Calculated properties

Formula & Symmetry & Case & Theory & Result \\
\hline
zinc nickel oxide Zn5NiO6 & C2/m & +4.5% shear deformation between [100] and [010] & HSE06 hybrid DFT & lowest optical-branch frequency at the BZ center (negative for an imaginary mode) 131.2 cm-1 \\
B2 RuTi & Pm-3m & [111] axis strained uniaxially by -1.5% & DFT-LDA & lowest optical-branch frequency at the BZ center (negative for an imaginary mode) 232.5 cm-1 \\
Cs2LiLuCl6 & Fm-3m & - & DFT (PBEsol) & lowest optical-branch frequency at the BZ center (negative for an imaginary mode) 48.26 cm-1 \\
Mg2PN3 & Cmc21 & - & DFT (PBEsol) & lowest optical-branch frequency at the BZ center (negative for an imaginary mode) 229.9 cm-1; average electronic part of the relative permittivity 4.297; static refractive index n(0) averaged over directions 2.073 \\
Al2In2P3Sb & R3m & +2% biaxial strain parallel to (11-20), zero out-of-plane strain & DFT (PBEsol) & lowest optical-branch frequency at the BZ center (negative for an imaginary mode) 43.47 cm-1 \\
MoVSiGe & Pmm2 & - & DFT (PBEsol) & lowest optical-branch frequency at the BZ center (negative for an imaginary mode) 76.13 cm-1; EPC constant λ 0.352; electronic MFP λe (T = 300 K) 5.101 nm \\
intermetallic Li2Cu & I4/mmm & - & DFT (PBEsol) & lowest optical-branch frequency at the BZ center (negative for an imaginary mode) 218.7 cm-1; basal-plane ρe-ph at 300 K 7.049 micro-ohm cm; phonon contribution to the c-axis resistivity at 300 K 13.39 micro-ohm cm; EPC constant λ 0.398; electronic MFP λe (T = 300 K) 10.82 nm \\
Sc2GeTe & R-3m & - & DFT (PBEsol) & lowest optical-branch frequency at the BZ center (negative for an imaginary mode) 127.1 cm-1; basal-plane ρe-ph at 300 K 19.12 micro-ohm cm; phonon contribution to the c-axis resistivity at 300 K 20.53 micro-ohm cm; EPC constant λ 0.123; electronic MFP λe (T = 300 K) 20.58 nm \\
Ge2Sn2S3Se & R3m & +2.25% shear deformation between [1-100] and [0001] & DFT (PBEsol) & lowest optical-branch frequency at the BZ center (negative for an imaginary mode) 29.13 cm-1 \\
CaTaNO2 & P4mm & - & DFT (PBEsol) & lowest optical-branch frequency at the BZ center (negative for an imaginary mode) 117.5 cm-1; average electronic part of the relative permittivity 5.415; static refractive index n(0) averaged over directions 2.327 \\
hafnium tin sulfide HfSnS4 & P3m1 & [1-100] axis strained uniaxially by +4.5% & PET-OMat-S+D3(BJ) (machine-learned potential) & lowest optical-branch frequency at the BZ center (negative for an imaginary mode) 17.73 cm-1 \\
magnesium lead oxide Mg2PbO4 & Fd-3m & - & HSE06 hybrid DFT & lowest optical-branch frequency at the BZ center (negative for an imaginary mode) 109.3 cm-1 \\